We ran DFT-r2SCAN on cristobalite-type BAsO$_{4}$ (space group I-4, no. 82) and found that its unit-cell volume is 137.9 Å³, its number of atoms in the cell is 12 and its volume per atom is 11.49 Å³.

We ran DFT (LDA) on MgTe (space group R-3m) and found that its unit-cell volume (hexagonal axes) is 371.4 Å³ and its number of atoms in the cell is 12.

We ran DFT-PBEsol on MoCoNi$_{2}$ (space group Cmcm, no. 63) and found that its unit-cell volume is 181.1 Å³ and its number of formula units Z is 4.

When SmIrSe$_{3}$ (space group Pnma, no. 62) is calculated with DFT-r2SCAN, the unit-cell volume (20 atoms) is 430.2 Å³.

We ran PET-OMAD-S (machine-learned potential) on zinc-blende GaAs (space group F-43m, no. 216) and found that its unit-cell volume (Z = 4) is 181.7 Å³.

When MgBePb$_{2}$As$_{4}$ (space group I-4, no. 82) is calculated with BEEF-vdW, the unit-cell volume (Z = 2) is 438.5 Å³.

We ran mBEEF on Li$_{2}$Al$_{2}$SeS$_{3}$ (space group C2, no. 5) and found that its unit-cell volume is 326.2 Å³ and its number of formula units Z is 2.

When IrZn$_{2}$Al (space group I4/mmm, no. 139) is calculated with DFT-r2SCAN, the unit-cell volume (8 atoms) is 109.4 Å³.

When MgCuSn (space group F-43m) is calculated with DFT-r2SCAN, the unit-cell volume is 236.2 Å³ and the number of formula units Z is 4.

When YScAl$_{2}$O$_{6}$ (space group I-42m, no. 121) is calculated with DFT-r2SCAN, the unit-cell volume (20 atoms) is 193.7 Å³.

When In$_{4}$Ga$_{4}$SSe$_{7}$ (space group P3m1, no. 156) is calculated with r2SCAN+D3(BJ), the unit-cell volume (16 atoms) is 425.2 Å³.

We ran PET-MAD-S 1.6 (machine-learned potential) on Pd$_{5}$Ag$_{3}$ (space group Fmmm, no. 69) and found that its unit-cell volume is 504.2 Å³ and its number of atoms in the cell is 32.